Crystal & Space group & Functional & Result & measured \\
\hline
Sr₂GaGe & Amm2 & r2SCAN meta-GGA & density ρ 4.415 g cm⁻³; average nearest-neighbor distance 2.974 Å; lattice parameter a 4.290 Å; unit-cell edge length b 4.716 Å; c 11.81 Å; average distance from the Sr site to its 7 nearest neighbors 3.352 Å & - \\
SrSi6N8 & Imm2 & r2SCAN+rVV10 & density ρ 3.49 g cm⁻³; decomposition energy (negative if stable) -2 meV atom⁻¹; atomisation energy per atom 5.97 eV atom⁻¹ & - \\
Li₂ZnSnS₄ & C2/m & r2SCAN+rVV10 & density ρ 3.11 g cm⁻³; atomisation energy per atom 3.52 eV atom⁻¹ & Li2ZnSnS4 (phase not stated): density = 3.173 g/cm³ (calculated from X-ray cell) \\
SrMo2O6 & P21/m & r2SCAN meta-GGA & density ρ 4.77 g cm⁻³; decomposition energy (negative if stable) 266 meV atom⁻¹; atomisation energy per atom 5.63 eV atom⁻¹; electronic DOS g(EF) 0.21 per eV per atom & - \\